Task: estimate the r2SCAN result for Ca3 S7 Sn2 [Pbam, #55].
Answer: energy above hull 78 meV/atom, cohesive energy 4.19 eV/atom, density 3.55 g/cm³ and formation energy with spin-orbit coupling -1.396 eV/atom